Task: estimate the r2SCAN+rVV10 result for Cmcm Ta3N5(001) on Pnnm InS(100).
Answer: work per unit area to separate the interface into two free surfaces 0.873 J/m2, shortest film–substrate distance 2.46 Å and dipole-induced potential shift at the interface -1.61 eV

Q: What does r2SCAN+rVV10 give for the NdPt2(100) [Fd-3m]/WO3(001) [P4/nmm] interface (remark: this method failed a lab check: work of separation)?
A: The work per unit area to separate the interface into two free surfaces is 2.71 J/m2.